First-principles data

TaVSe$_5$ in No. 2 by PBEsol+DMFT => largest lasting moment of a d shell in the paramagnet 0.879 μB, largest instantaneous moment of a d shell 2.037 μB, mass enhancement of the quasiparticles 1.644